PbUBr6 [C2/c, No. 15] by r2SCAN+rVV10 => effective electron mass m*e (∥ [10−1]) 16 m₀
YFeIrO6 [P-31c, No. 163] by r2SCAN+U => conduction-band effective mass parallel to the ab plane 1.3 m₀, electron m* (∥ c) 0.76 m₀
Na2MnSiO4 [Pc] by r2SCAN+U => electron effective mass along b 0.45 m₀, effective electron mass m*e (⊥ to that direction) 0.47 m₀
BaYCuTeS2 [Cmcm] by r2SCAN+rVV10 => me* along a 0.35 m₀, electron m* (∥ c) 0.96 m₀, electron effective mass along b 1.9 m₀
Zr3TeBr7 [P3m1, No. 156] by r2SCAN+rVV10 => conduction-band effective mass parallel to the ab plane 10 m₀, electron m* (∥ c) 4.0 m₀
K3Li2CuF8 [P-3m1, No. 164] by r2SCAN => conduction-band effective mass parallel to the ab plane 15 m₀
Tl2CoBr4 [P21/m, No. 11] by r2SCAN+U+rVV10 => electron effective mass along a direction 20° from [001] 4.2 m₀, electron effective mass along b 11 m₀, electron effective mass m* along a direction tilted 20° from the reciprocal axis a* 16 m₀
Tl2AgNp3O12 [R-3m, No. 166] by r2SCAN => conduction-band effective mass parallel to the ab plane 31 m₀
KSnBrF2 [P21/m, No. 11] by r2SCAN+rVV10 => electron effective mass along b 0.55 m₀, electron effective mass perpendicular to the ab plane 0.73 m₀, me* along a 1.4 m₀
NaAg2TcF8 [P2/m] by r2SCAN+rVV10 => electron effective mass along b 0.97 m₀, effective electron mass m*e (∥ [101]) 8.7 m₀